Computed values

We ran AM05 on cubic CsRbKIrBr<sub>6</sub> [F-43m, no. 216] and found that its hole effective mass m<sub>h</sub>* harmonically averaged over directions is 2.600 m₀ and its highest Γ-point phonon frequency of the simulation cell is 223.5 cm^-1.
When rhombohedral SnGe<sub>3</sub>Se<sub>2</sub>Te<sub>2</sub> [R3m, no. 160] is calculated with mBJ (remark: doubtful), the hole effective mass m<sub>h</sub>* harmonically averaged over directions is 0.129 m₀.
We ran WC on trigonal RbLiPdF<sub>6</sub> [P312, no. 149] (remark: doubtful) and found that its hole effective mass m<sub>h</sub>* harmonically averaged over directions is 6.055 m₀.
When tetragonal GdLa<sub>2</sub>O<sub>4</sub>Cl [P4/mmm, no. 123] is calculated with HSE06, the hole effective mass m<sub>h</sub>* harmonically averaged over directions is 1.440 m₀ and the maximum site-projected spin moment is 6.915 μB.
When monoclinic Sn<sub>2</sub>Ge<sub>2</sub>S<sub>3</sub>Se<sub>5</sub> [Pm, no. 6] is calculated with PBEsol+D3(BJ), the hole effective mass m<sub>h</sub>* harmonically averaged over directions is 0.439 m₀.
We ran r2SCAN on Ba2NbIrO6 [Fm-3m] (remark: doubtful) and found that its hole effective mass m<sub>h</sub>* harmonically averaged over directions is 1.764 m₀.
We ran r2SCAN+D3(BJ) on orthorhombic CS<sub>2</sub> [Cmce, no. 64] (at 1.5 GPa) (remark: doubtful) and found that its hole effective mass m<sub>h</sub>* harmonically averaged over directions is 0.907 m₀.
We ran r2SCAN on K2CrOCl5 [Cm] (remark: doubtful) and found that its hole effective mass m<sub>h</sub>* harmonically averaged over directions is 2.544 m₀.
When triclinic RbCdIrIBr<sub>3</sub>Cl<sub>2</sub> [P1, no. 1] is calculated with r2SCAN, the hole effective mass m<sub>h</sub>* harmonically averaged over directions is 2.167 m₀, the highest Γ-point phonon frequency of the simulation cell is 307.7 cm^-1 and the energy relative to the composition-weighted average of RbCdIrBr<sub>4</sub>Cl<sub>2</sub> and RbCdIrI<sub>4</sub>Cl<sub>2</sub> in their C2 forms is -3.566 meV per atom.
When rhombohedral SrCaSeTe [R3m, no. 160] is calculated with MS2, the hole effective mass m<sub>h</sub>* harmonically averaged over directions is 0.434 m₀.
When cubic Mg<sub>3</sub>HgS<sub>4</sub> [P-43m, no. 215] is calculated with r2SCAN, the hole effective mass m<sub>h</sub>* harmonically averaged over directions is 0.584 m₀.
When cubic K<sub>3</sub>WO<sub>4</sub>F [P-43m, no. 215] is calculated with MS2 (remark: doubtful), the hole effective mass m<sub>h</sub>* harmonically averaged over directions is 6.397 m₀.